Crystal, Symmetry, Theory, Remark, Total spin moment [μB per formula unit]
Ba3Cu2Ga4, P-6m2, DFT-r2SCAN, -, 0.28
MoO6Si2, C2/c, r2SCAN+U, -, 2.00
AgCoF4Li, P2, DFT-r2SCAN, another spin order may be lower, 1.50
Ge2KPt4, I41/amd, DFT-r2SCAN, -, 0.00
Heusler Ru2SiV, -, DFT-HSE06, not the ground state, 1.00
GeLiMn, P63/mmc, DFT-r2SCAN, -, 3.94
Co2GaLa, R-3m, DFT-r2SCAN, other calculations of this phase find no net moment, 3.22
Na5Mn3O8, C2, r2SCAN+U, the magnetic order is undecided, 0.00
CrRu2Si, Fm-3m, DFT-r2SCAN, -, 0.00
SnS2, P-31c, r2SCAN+rVV10, -, 0.00
VPtTe4, P2/m, DFT-PBEsol, other calculations of this phase find no net moment, 1.59
HfFe4Zn8, I4/mmm, DFT-r2SCAN, -, 0.00